Rb$_{2}$SiOSe$_{2}$ [No. 12]
functional: r2SCAN+rVV10
calculated band gap: 3.25 eV

Rb$_{5}$Hg$_{2}$F$_{12}$ [No. 12]
functional: HSE06
calculated least direct gap: 0.18 eV

P42/m La2Pd2O5(110) on I41/amd SrCu2O2(100)
functional: r2SCAN+rVV10
work of separation: 1.71 J/m²
shortest distance across: 2.07 Å
interface dipole: -0.511 eV

Ba$_{2}$ZnHfTe$_{5}$ [No. 36]
functional: r2SCAN+rVV10
energy above hull: 29 meV/atom
cohesive energy: 4.17 eV/atom
density: 6.32 g/cm³
formation energy with spin-orbit coupling: -1.350 eV/atom

ZrCu$_{2}$Zn [No. 225]
functional: PBEsol
bulk modulus: 139 GPa

Er$_{5}$Au$_{2}$Sb [No. 140]
functional: r2SCAN
elastic constant (C11): 107 GPa
elastic constant (C12): 57.9 GPa
elastic constant (C13): 59.7 GPa
elastic constant (C33): 97.6 GPa
elastic constant (C44): 45.5 GPa
elastic constant (C66): 19.9 GPa

PbZr3O7 [P21/m]
functional: r2SCAN
mean Bader basin volume (Pb): 23.7 Å³
mean Bader basin volume (Zr): 10.5 Å³
mean Bader basin volume (O): 15.4 Å³

Al$_{3}$O$_{4}$ [No. 15]
functional: r2SCAN
density: 3.64 g/cm³
states at Fermi level: 0.02 per eV per atom

Dy2AuAl6Si4 [R-3m], (0001) surface, ending in Al over Si
functional: r2SCAN
surface energy: 0.96 J/m²

Sr$_{3}$Mg$_{8}$Mn(PO$_{4}$)$_{8}$ [No. 147]
functional: PBE0
calculated band gap: 6.15 eV

Co$_{3}$SnB [No. 221]
functional: r2SCAN
permittivity at 633 nm (ε1): 0.75
permittivity at 633 nm (ε2): 17

InSnF3 [Cmcm]
functional: r2SCAN+rVV10
mean Bader basin volume (In): 26.3 Å³
mean Bader basin volume (Sn): 23.6 Å³
mean Bader basin volume (F): 14.2 Å³

NaNiF$_{3}$ [No. 62]
functional: r2SCAN+U
elastic constant (C44): 30.9 GPa
elastic constant (C55): 48.5 GPa
elastic constant (C66): 39.0 GPa

o-Fe$_{3}$B, at 300 K
functional: r2SCAN
remark: metallic, and in good metals electrons carry most of the heat; the lattice part leaves out scattering by electrons, so may be too high
electronic thermal conductivity by Wiedemann Franz at 300 K (PBEsol): 7.5 W/(m K)
lattice thermal conductivity (a): 14 W/(m K)
lattice thermal conductivity (b): 12 W/(m K)
lattice thermal conductivity (c): 9.3 W/(m K)

LaCo$_{2}$Al [No. 166], on the lattice of LaPd2Al
functional: PET-OMat-S (machine-learned potential)
lowest optical phonon at the zone centre (negative if imaginary): 73.02 cm⁻¹

TlCr$_{3}$S$_{5}$ [No. 12], at 600 K
functional: r2SCAN
lattice thermal conductivity within one 100 nm grain (a): 0.62 W/(m K)
lattice thermal conductivity within one 100 nm grain (b): 2.9 W/(m K)
lattice thermal conductivity within one 100 nm grain (c): 0.96 W/(m K)